cubic LiMoO₂ (F4̄3m, No. 216) was studied in strained cells' levels (r2SCAN, without spin-orbit coupling), where its electrons' deformation potential equals 1.2 eV.

Within strained cells' levels (r2SCAN, without spin-orbit coupling), orthorhombic Bi₂CaMg₄Sn (Amm2, No. 38) is found to have an electrons' deformation potential of 1.6 eV.

Zn4SbPI2 (I-42m) (temperature: 900, bands: hse06, carriers: electrons, doping: 19) was studied in strained cells' levels (r2SCAN, without spin-orbit coupling), where its electrons' deformation potential equals 0.8 eV.